First-principles data

1. intermetallic Ti4TaRu5 (P4/mmm, tetragonal): MACE-MPA-0 (machine-learned potential) unit-cell volume (Z = 1) 148.1 Å³, volume per atom 14.81 Å³
2. rock salt CsI: PBEsol unit-cell volume 444.9 Å³, number of formula units Z 4
3. Ga4PAs2Sb (Pmm2, orthorhombic): r2SCAN unit-cell volume 188.0 Å³, number of formula units Z 1, volume per atom 23.50 Å³
4. half-Heusler MnPtSn (F-43m): r2SCAN+D3 (remark: D3 may have made this false) unit-cell volume 235.7 Å³, number of formula units Z 4
5. lanthanum indium sulfide LaInS2 (Pmma, orthorhombic): r2SCAN unit-cell volume (Z = 2) 204.1 Å³, volume per atom 25.51 Å³
6. manganese iron hafnium nitride MnFeHfN3 (Pmn21, orthorhombic): r2SCAN unit-cell volume 138.8 Å³, number of formula units Z 2, volume per atom 11.57 Å³
7. intermetallic Ag5Sn (C2/m, monoclinic): TPSS unit-cell volume 216.3 Å³, number of formula units Z 2, volume per atom 18.03 Å³
8. Ag2P3 (C2/m): r2SCAN unit-cell volume 391.4 Å³, number of formula units Z 4
9. copper aluminum tin phosphide CuAl2Sn2P5 (P1, triclinic): r2SCAN+rVV10 unit-cell volume (Z = 8) 1724 Å³
10. magnesium copper selenide MgCu2Se2 (R-3m, rhombohedral): PBEsol+D3 unit-cell volume (hexagonal axes, Z = 3) 261.8 Å³, volume per atom 17.45 Å³
11. type-II clathrate Na3Si17: PBE0 unit-cell volume 3163 Å³, number of formula units Z 8, volume per atom 19.77 Å³
12. CdZnSeTe (P3m1): PBE unit-cell volume 118.7 Å³, number of atoms in the cell 4
13. GaCdAsSe (R3m, rhombohedral): PET-OMat-S (machine-learned potential) unit-cell volume (hexagonal axes) 319.6 Å³, number of atoms in the cell 12
14. hafnium tungsten oxide HfW2O8 (P-3m1, trigonal): r2SCAN+rVV10 unit-cell volume 169.2 Å³, number of atoms in the cell 11
15. AlGdO3 perovskite (Pnma, orthorhombic): HSE06 unit-cell volume 207.0 Å³, number of atoms in the cell 20
16. Mg5ZnO6 (C2/m): PBE unit-cell volume 232.4 Å³, number of atoms in the cell 24